Computed values

[revPBE+D3] tetragonal Ba2Cu3O4Cl2 in #139: unit cell volume = 419.3 Å³, number of formula units Z = 2
[r2SCAN+rVV10] triclinic Os2SbP7 in #1: unit cell volume = 173.6 Å³, number of formula units Z = 1
[DFT-r2SCAN] tetragonal Ir10Cu2Au18Be10Al5 in #87: unit cell volume = 1246 Å³, number of formula units Z = 2, volume per atom = 13.84 Å³
[SevenNet-0 (machine-learned potential)] monoclinic SnTaNbS5O in #8: unit cell volume (Z = 2) = 415.6 Å³, volume per atom = 23.09 Å³
[DFT-r2SCAN] TmTa5B12 in Pmmm: unit cell volume (Z = 1) = 169.6 Å³, volume per atom = 9.420 Å³
[PBE+U] monoclinic Ba6Gd2Al4O15 in #5: unit cell volume = 881.8 Å³, number of formula units Z = 2
[DFT-r2SCAN] monoclinic Ca3PtAu in #14: unit cell volume = 538.6 Å³, number of atoms in the cell = 20
[DFT-PBE] Ti3B2O in Cmmm: unit cell volume = 124.3 Å³, number of atoms in the cell = 12
[EAM (force field)] orthorhombic Pd5Ni7 in #65: unit cell volume (Z = 2) = 307.1 Å³
[DFT-r2SCAN] tetragonal Cu2ZrO3 in #139: unit cell volume = 322.1 Å³, number of formula units Z = 4
[DFT-PBEsol] monoclinic SrCaO4 in #13: unit cell volume = 162.9 Å³, number of atoms in the cell = 12, volume per atom = 13.58 Å³
[DFT-HSE06] triclinic Zn7Be5Si6O24 in #1: unit cell volume (Z = 1) = 453.6 Å³
[OFR2] Ca4Ag3Zn in Pmm2: unit cell volume = 206.6 Å³, number of formula units Z = 1
[optB88-vdW] PtS2 in P-3m1: unit cell volume = 56.44 Å³, number of atoms in the cell = 3
[DFT-PBEsol] monoclinic Cu4Sn2Te5S in #8: unit cell volume = 598.0 Å³, number of atoms in the cell = 24
[r2SCAN+rVV10] orthorhombic SrAlSb in #62: unit cell volume (12 atoms) = 363.6 Å³